Crystal, Space group, Theory, Direct optical absorption onset E_onset at 1 μm⁻¹ [eV], Calculated offset of the absorption onset above the band gap [eV], Direct optical absorption onset E_onset at 10 μm⁻¹ [eV], α at 589 nm (direct transitions only) [per μm], "Ideal solar cell efficiency η (thickness L = 0.5 μm, direct absorption) [%]"
rhombohedral K8I3BrCl4, R-3m, r2SCAN shifted to the HSE06 gap+SOC, 4.98, 0.24, 6.23, 0.00, 0.0
Ag2HfF6, C2/c, r2SCAN shifted to the HSE06 gap, 4.97, 0.81, 6.90, 0.00, 0.0
triclinic lithium manganese protactinium oxide Li8Mn2Pa2O11, P1, r2SCAN+U shifted to the HSE06 gap, 2.97, 0.22, 3.92, 0.00, 3.6
tetragonal cesium lithium barium bromide CsLi2BaBr5, P4/mmm, r2SCAN+rVV10 shifted to the HSE06 gap, 5.74, 0.31, 6.34, 0.00, 0.0
monoclinic cesium rubidium mercury chloride CsRbHgCl4, P21/m, r2SCAN+rVV10 shifted to the HSE06 gap, 4.13, 0.03, 4.63, 0.00, 0.0
monoclinic C6H4CaN2O5, P21/c, r2SCAN+rVV10 shifted to the HSE06 gap, 4.34, 0.19, 4.64, 0.00, 0.0
monoclinic C16H16ClNO4, Cc, r2SCAN+rVV10 shifted to the HSE06 gap, 3.98, 0.01, 3.98, 0.00, 0.0
orthorhombic strontium yttrium manganese oxide Sr2YMnO5, Cmc21, r2SCAN+U shifted to the HSE06 gap, 3.24, 0.04, 3.40, 0.00, 2.5